With r2SCAN shifted to the HSE06 gap with spin–orbit coupling, we obtain for SrBiBS4 in C2/m a theoretical offset of the absorption onset above the band gap of 0.31 eV, a direct optical absorption onset E_onset at 10 μm⁻¹ of 2.73 eV, a direct contribution to the absorption coefficient at 589 nm of 0.00 per μm and a η_max of an ideal 0.5 μm thick solar cell (direct transitions only) of 12.7 %.

With phonons at Γ and the response to a field (r2SCAN+rVV10), we obtain for KNa3InGa3BiSb15 in Pm (temperature: 600, bands: hse06, carriers: electrons, doping: 19) an ε_static as supplied to AMSET of 17.9 and an effective polar phonon energy of 13 meV.